First-principles data

With r2SCAN+U, we obtain for hexagonal FeInO3 a root-mean-square displacement of Fe along one axis at 298 K of 0.064 Å, a root-mean-square displacement of In along one axis at 298 K of 0.067 Å and a root-mean-square displacement of O along one axis at 298 K of 0.074 Å.
With r2SCAN, we obtain for trigonal Cs2HfF6 (space group P-3m1, no. 164) a root-mean-square displacement of Cs along one axis at 298 K of 0.144 Å, a root-mean-square displacement of Hf along one axis at 298 K of 0.118 Å and a root-mean-square displacement of F along one axis at 298 K of 0.170 Å.
Calculations on orthorhombic Mg3Ta2O8 (space group Cmce, no. 64) with r2SCAN yield a root-mean-square displacement of Mg along one axis at 298 K of 0.075 Å, a root-mean-square displacement of Ta along one axis at 298 K of 0.063 Å and a root-mean-square displacement of O along one axis at 298 K of 0.082 Å.
With r2SCAN, we obtain for monoclinic Sr2CrPaS6 (space group P21/c, no. 14) a root-mean-square displacement of Sr along one axis at 298 K of 0.111 Å, a root-mean-square displacement of Cr along one axis at 298 K of 0.077 Å, a root-mean-square displacement of Pa along one axis at 298 K of 0.071 Å and a root-mean-square displacement of S along one axis at 298 K of 0.100 Å.
Calculations on orthorhombic CsCoScSe3 (space group Cmcm, no. 63) with r2SCAN+rVV10 yield a root-mean-square displacement of Cs along one axis at 298 K of 0.141 Å, a root-mean-square displacement of Co along one axis at 298 K of 0.109 Å, a root-mean-square displacement of Sc along one axis at 298 K of 0.104 Å and a root-mean-square displacement of Se along one axis at 298 K of 0.104 Å.
With r2SCAN, we obtain for rhombohedral Cu2ZnO4 (space group R3m, no. 160) a root-mean-square displacement of Cu along one axis at 298 K of 0.068 Å, a root-mean-square displacement of Zn along one axis at 298 K of 0.075 Å and a root-mean-square displacement of O along one axis at 298 K of 0.077 Å.
Calculations on rhombohedral NiRhF6 (space group R-3, no. 148) with r2SCAN+U yield a root-mean-square displacement of Ni along one axis at 298 K of 0.083 Å, a root-mean-square displacement of Rh along one axis at 298 K of 0.074 Å and a root-mean-square displacement of F along one axis at 298 K of 0.106 Å.
Calculations on Pr(OH)3 (space group P63/m) with r2SCAN yield a root-mean-square displacement of Pr along one axis at 298 K of 0.080 Å, a root-mean-square displacement of O along one axis at 298 K of 0.104 Å and a root-mean-square displacement of H along one axis at 298 K of 0.200 Å.